Task: estimate the DFT (r2SCAN) result for Zr₇B₁₀N₂ [#164].
Answer: unit cell volume (19 atoms) 204.4 Å³

Q: What does revTPSS give for Ho₃Mn₂Cu₇ [#166]?
A: The unit cell volume (hexagonal axes) is 552.2 Å³ and the number of formula units Z is 3.

Task: estimate the DFT (PBEsol) result for FeSi2 [Cmce].
Answer: unit cell volume 584.2 Å³ and number of atoms in the cell 48

Task: estimate the revPBE result for zircon-type terbium orthophosphate.
Answer: unit cell volume 305.3 Å³ and number of formula units Z 4

Q: What does r²SCAN+rVV10 give for Rb₂KGdI₆ [#5]?
A: The unit cell volume is 977.8 Å³, the number of formula units Z is 2 and the volume per atom is 48.89 Å³.

Task: estimate the hybrid DFT (HSE06) result for Na₄IrO₄ [#12].
Answer: unit cell volume 259.5 Å³ and number of atoms in the cell 18

Task: estimate the revPBE result for CaCd₂ [#194].
Answer: unit cell volume (12 atoms) 315.2 Å³

Q: What does AM05 give for Ta [Im-3m]?
A: The unit cell volume is 35.32 Å³ and the number of atoms in the cell is 2.